Simulation summary

Compound; Symmetry; Method; Remark; Result
Pd4Ag3AuZn2; Amm2; SG4; -; "volume of the unit cell 301.1 Å³; number of formula units Z 2"
intermetallic TiV3; #129; DFT-LDA; -; "volume of the unit cell 107.4 Å³; number of atoms in the cell 8"
KNaGdNbO5; #129; DFT (r2SCAN); -; "unit cell volume 263.2 Å³; number of formula units Z 2; volume per atom 14.62 Å³"
intermetallic CaZrPd2; #123; DFT (r2SCAN); -; "volume of the unit cell 82.44 Å³; number of atoms in the cell 4"
Rb2AuCuSe2 (rubidium gold copper selenide); #12; DFT (r2SCAN); -; "unit cell volume 412.1 Å³; number of atoms in the cell 12; volume per atom 34.34 Å³"
2H-silver gallium oxide; -; DFT (r2SCAN); -; "volume of the conventional unit cell (8 atoms) 95.74 Å³; volume per atom 11.97 Å³"
ScMnGe; Pnma; DFT (PBEsol); -; volume of the unit cell (12 atoms) 190.6 Å³
NiFeAlO4; P4122; r2SCAN+U; -; "volume of the conventional unit cell 278.0 Å³; number of atoms in the cell 28"
Rb4ZrS4; P42/nmc; r2SCAN+rVV10; -; "volume of the conventional unit cell (Z = 2) 613.8 Å³; volume per atom 34.10 Å³"
MgBe3Te4 (magnesium beryllium telluride); #121; r2SCAN+rVV10; -; cell volume (Z = 2) 398.9 Å³
intermetallic MgPd2Ga; #225; PET-OMat-S (machine-learned potential); -; "unit-cell volume (Z = 4) 246.3 Å³; volume per atom 15.39 Å³"
(POCl3)(Cl2); #11; r2SCAN+D4; -; unit-cell volume (Z = 2) 379.4 Å³
CrFeGe (chromium iron germanide); #59; DFT (r2SCAN); -; volume of the unit cell (6 atoms) 80.58 Å³
Sn2GeSi; #25; SevenNet-0 (machine-learned potential); doubtful: it relaxed to a cell whose proportions differ from the given one's by over 8%; "cell volume V 113.2 Å³; number of formula units Z 1"
VWO5 (vanadium tungsten oxide); #8; DFT (PBEsol); -; unit cell volume (14 atoms) 176.6 Å³
intermetallic LaPt4NiGa2; #166; vdW-DF2; -; "unit-cell volume (hexagonal axes, Z = 3) 466.3 Å³; volume per atom 19.43 Å³"